With r2SCAN+rVV10, we obtain for BiGaS3 [Pm, monoclinic] a volume of the unit cell (Z = 2) of 236.9 Å³ and a volume per atom of 23.69 Å³.
Calculations on MgNi [P4/mmm, tetragonal] with PBEsol yield a volume of the unit cell of 27.27 Å³ and a number of formula units Z of 1.
Calculations on C8H6O4 [P-1] with HSE06+D3(BJ) yield a volume of the conventional unit cell (Z = 2) of 346.9 Å³.
Calculations on Co5NiPd2 [R3m, rhombohedral] with EAM (force field) yield a volume of the conventional unit cell (hexagonal axes, Z = 3) of 294.2 Å³.
With r2SCAN, we obtain for HfMn8Ti2Zr [Cm, monoclinic] a volume of the unit cell of 369.4 Å³ and a number of atoms in the cell of 24.
With BEEF-vdW, we obtain for Hf2S2SeTe3Zr [Cm, monoclinic] a volume of the conventional unit cell (18 atoms) of 535.4 Å³.
Calculations on rock-salt LaTe [Fm-3m, cubic] with MACE-MPA-0 (machine-learned potential) yield a volume of the conventional unit cell (Z = 4) of 272.8 Å³.
With r2SCAN+rVV10, we obtain for Fe5Ni7 [P4/mmm, tetragonal] a conventional cell volume of 131.3 Å³ and a number of atoms in the cell of 12.